| compound | space group | case | functional | net moment [μB/atom] |
|---|---|---|---|---|
| Ti6CrSn2 | #189 | - | DFT-r2SCAN | 0.0 |
| Al2GeSiS6 | #9 | - | r²SCAN+rVV10 | 0.0 |
| Ca2Pd5Bi3 | #36 | - | r²SCAN+rVV10 | 0.0 |
| Sc6PtSn2 | #189 | - | DFT-r2SCAN | 0.4 |
| BaW2O6 | C2/m | - | DFT-r2SCAN | 0.0 |
| CdIn4Sb4Se | #160 | - | DFT-r2SCAN | 0.0 |
| V4Zn | #139 | - | DFT-r2SCAN | 0.0 |
| Mg3MnO4 | #47 | - | r²SCAN+U | 0.0 |
| AgFeGe2O6 | #15 | - | r²SCAN+U | 0.0 |
| FeNbTe | #216 | - | r²SCAN+rVV10 | 0.3 |
| W3O5NH | #157 | - | r²SCAN+U | 0.0 |
| Ruddlesden-Popper Sr2MoO4 | - | - | DFT-r2SCAN | 0.0 |
| Cu4GeSiS6 | #7 | - | DFT-HSE06 | 0.0 |
| WV2S5Te | #8 | on the lattice of WMo2S5Te | DFT-r2SCAN | 0.2 |
| NpCuPO | #129 | +2.4% uniaxial strain along [001] | DFT-HSE06 | 0.7 |
| Ta9W | Cmme | - | DFT-r2SCAN | 0.0 |